{"compound": "Ga12Ni7La2", "space_group": "P-6, No. 174", "method": "r²SCAN", "average volume of lanthanum atoms by Bader partitioning [Å^3]": 20.8, "average volume of nickel atoms by Bader partitioning [Å^3]": 14.4, "average volume of gallium atoms by Bader partitioning [Å^3]": 14.9}
{"compound": "Al3Ti (101) surface", "space_group": "I4/mmm, No. 139", "system": "terminated by a half layer of Al over Al, Al, Ti, Al, Al, Al and Ti", "method": "r²SCAN", "direction-averaged surface stress (tensile positive) [N/m]": 2.1}
{"compound": "Ag2BaGeS4", "space_group": "I-42m, No. 121", "system": "n-type conduction", "method": "HSE06 with spin–orbit coupling", "absolute Seebeck coefficient S(T = 600 K) at doping level N = 1e+18 cm⁻³ [μV/K]": -401, "absolute Seebeck coefficient S(T = 600 K) at doping level N = 1e+19 cm⁻³ [μV/K]": -211, "absolute Seebeck coefficient S(T = 600 K) at doping level N = 1e+20 cm⁻³ [μV/K]": -72}
{"compound": "BiYCaSrO6", "space_group": "P-1, No. 2", "method": "r²SCAN", "Y 4d orbital occupancy per atom": 1.3, "occupied Y 4d band centre relative to the VBM [eV]": -1.93, "Bi 6s orbital occupancy per atom": 1.0, "occupied Bi 6s band centre relative to the VBM [eV]": -8.01, "Bi 6p orbital occupancy per atom": 1.1, "occupied Bi 6p band centre relative to the VBM [eV]": -3.40}
{"compound": "W2TaHf2N5", "space_group": "P3m1, No. 156", "method": "OFR2", "heat of formation [eV atom⁻¹]": -1.1}
{"compound": "Ir2ZrCa", "space_group": "P4/mmm, No. 123", "method": "r²SCAN", "remark": "metallic, and in good metals electrons carry most of the heat", "κ_el at 300 K from the Wiedemann–Franz relation [W/m-K]": 170, "bulk modulus divided by modulus of rigidity": 2.20, "longitudinal sound velocity v_L [km s⁻¹]": 4.27, "transverse speed of sound [km s⁻¹]": 2.27, "Debye sound velocity v_D [km s⁻¹]": 2.53, "Debye temperature (Θ_D) [K]": 284, "minimum lattice contribution to the thermal conductivity [W/m-K]": 0.69}
{"compound": "Ni2YbP2", "space_group": "I4/mmm, No. 139", "method": "r²SCAN", "Drude plasma energy ħΩ_p [eV]": 4.31, "Fermi velocity v_F (rms) [×10⁵ m/s]": 4.28, "ρ_0λ product [×10⁻¹⁶ Ω m²]": 11.6, "lowest Drude plasma frequency [eV]": 3.96, "largest principal value of ω_p [eV]": 4.92, "product of resistivity and electron mean free path along the most favourable axis [×10⁻¹⁶ Ω m²]": 9.08}
{"compound": "SnPd4Te5", "space_group": "C2/m, No. 12", "method": "r2SCAN+rVV10", "Pd 4d PDOS at E_F (states/eV/Pd atom)": 0.24, "Sn 5s PDOS at E_F (states/eV/Sn atom)": 0.18, "Sn 5p PDOS at E_F (states/eV/Sn atom)": 0.25, "Te 5s PDOS at E_F (states/eV/Te atom)": 0.013, "Te 5p PDOS at E_F (states/eV/Te atom)": 0.55}